Task: estimate the GGA-PBEsol result for Ta8Al (#139).
Answer: volume of the conventional unit cell 314.5 Å³ and number of formula units Z 2

Task: estimate the SCAN+rVV10 result for UAgGa (#194).
Answer: volume of the conventional unit cell (6 atoms) 113.6 Å³

Q: What does GGA-PBEsol give for ordered Ga3.5Al0.5NAs3 (#146)?
A: The volume of the conventional unit cell (hexagonal axes, 48 atoms) is 858.7 Å³.

Task: estimate the AM05 result for rock-salt holmium nitride.
Answer: volume of the conventional unit cell 112.0 Å³ and number of atoms in the cell 8

Task: estimate the GGA-PBE result for Ba3Ti2SnO9 (#65).
Answer: volume of the conventional unit cell 405.8 Å³, number of atoms in the cell 30 and volume per atom 13.53 Å³

Task: estimate the GGA-PBE result for SbGaN2 (#160).
Answer: volume of the conventional unit cell (hexagonal axes) 205.5 Å³, number of atoms in the cell 12 and volume per atom 17.13 Å³

Q: What does GGA-PBEsol give for face-centered cubic molybdenum?
A: The volume of the conventional unit cell (4 atoms) is 62.20 Å³.

Q: What does HSE06 give for MnSiO3 (manganese metasilicate) (#148)?
A: The volume of the conventional unit cell (hexagonal axes, Z = 6) is 283.5 Å³.